Calculated properties

r2SCAN+U gives Ba2LaFe2O7 (space group I4/mmm) a 5d-projected local density of states at the Fermi level per eV per barium atom of 0.003, a 5d-projected local density of states at the Fermi level per eV per lanthanum atom of 0.002, a 4f-projected local density of states at the Fermi level per eV per lanthanum atom of 0.002, a 3d-projected local density of states at the Fermi level per eV per iron atom of 0.094 and a 2p-projected local density of states at the Fermi level per eV per oxygen atom of 0.090.

DFT-HSE06 gives iron cobalt aluminum carbide (FeCo2AlC) (space group P4/mmm) ((100) plane strained biaxially by +1%) (remark: doubtful: the reference from which the result counts may be unsound; without LO-TO splitting) an ω_max(Γ) of 756 cm^-1.

DFT-HSE06 gives the (100) surface plane of Ir-Au-Zn compound IrAu2Zn5 (space group I4/mmm) (4.0 Å slab) (remark: doubtful: it includes the strain energy of another functional's geometry) a surface energy per unit area of 0.91 J m⁻².

r2SCAN+rVV10 predicts that C8H20N14Ni (space group P-1) has a second-order elastic constant C45 of 2.0 GPa, a second-order elastic constant C46 of -3.2 GPa and a second-order elastic constant C56 of 5.3 GPa.